Q: What does r2SCAN give for AgAu2Ta (space group P4/mmm)?
A: The cell volume V (Z = 1) is 69.40 Å³.

Q: What does r2SCAN give for Al5V (space group P6_322)?
A: The cell volume (12 atoms) is 181.2 Å³.

Task: estimate the MACE-MPA-0 (machine-learned potential) result for O2Si (space group I4/mmm).
Answer: conventional cell volume 427.5 Å³, number of formula units Z 8 and volume per atom 17.81 Å³

Q: What does optB86b-vdW give for Se2Zr (space group Fd-3m)?
A: The cell volume is 1227 Å³ and the number of formula units Z is 16.